Simulation summary

Compound & Space group & Method & Inverse range of the screening [Å⁻¹] \\
\hline
(NH4)2S4 & I-42d & a fit to the RPA's screening (on r²SCAN's bands) & 1.19 \\
wurtzite aluminum arsenide & - & a fit to the RPA's screening (on r²SCAN's bands) & 1.17 \\
InHg$_2$LiTe$_4$ & I$\bar{4}$2m & a fit to the RPA's screening (on r²SCAN's bands) & 1.11 \\
TiSnF6 & R-3 & a fit to the RPA's screening (on r²SCAN's bands) & 1.28 \\
Suzuki phase MgLi$_6$Br$_8$ & - & a fit to the RPA's screening (on r²SCAN's bands) & 1.20 \\
MoHg$_2$Se$_2$ & P3m1 & a fit to the RPA's screening (on r²SCAN's bands) & 1.28 \\
CdIBr & P$\bar{3}$m1 & a fit to the RPA's screening (on r²SCAN's bands) & 1.20 \\
GaSe & P-6m2 & a fit to the RPA's screening (on r²SCAN's bands) & 1.19 \\
cadmium diarsenide & I4$_1$22 & a fit to the RPA's screening (on r²SCAN's bands) & 1.21 \\
NbKN$_2$ & I$\bar{4}$2d & a fit to the RPA's screening (on r²SCAN's bands) & 1.25 \\
rubidium germanium chloride & R3c & a fit to the RPA's screening (on r²SCAN's bands) & 1.16 \\
Cd$_2$PI & I$\bar{4}$2d & a fit to the RPA's screening (on r²SCAN's bands) & 1.15 \\
ScHBrCl & P6$_3$mc & a fit to the RPA's screening (on r²SCAN's bands) & 1.30 \\
CdCl2-type cadmium(II) bromide & R$\bar{3}$m & a fit to the RPA's screening (on r²SCAN's bands) & 1.23 \\
Na4SrP2 & R-3m & a fit to the RPA's screening (on r²SCAN's bands) & 1.08 \\
Tl$_2$Rb$_3$Cl$_5$ & P4/mmm & a fit to the RPA's screening (on r²SCAN's bands) & 1.25 \\